{"formula": "L10 PtFe", "sg": "P4/mmm", "xc": "MACE-MPA-0 (machine-learned potential)", "unit-cell volume (Z = 1) [Å³]": 28.16, "volume per atom [Å³]": 14.08}
{"formula": "Cd3F2Br4", "sg": "I4/mmm", "xc": "PET-MAD-S 1.6 (machine-learned potential)", "cell volume [Å³]": 541.1, "number of atoms in the cell": 18}